DFT results

At the r2SCAN+rVV10 level, a random solid solution of Mg₀.₆₂₅Mn₀.₃₇₅Te [P6₃mc] shows a mixing enthalpy of 6.1 meV atom⁻¹, a mixing enthalpy interaction parameter of 0.052 eV per shared site, a mass per unit volume of 4.17 g/cc and a volume expansion relative to Vegard's rule of 0.3 %.

At the r2SCAN+rVV10 level, a random solid solution of Cd₀.₅Mn₀.₅Se [P6₃mc] shows a mixing enthalpy of 6.3 meV atom⁻¹, a mixing enthalpy interaction parameter of 0.050 eV per shared site, a net spin magnetic moment per atom of 0.00 μB per atom, a mass per unit volume of 5.09 g/cc and a volume expansion relative to Vegard's rule of 0.2 %.